Computed values

Crystal  Space group  Method  Result
SrPdAuSn2  I-4m2  r²SCAN  volume 25 Å³/atom
Y4Te3  I-43d  r2SCAN+rVV10  bulk modulus 74 GPa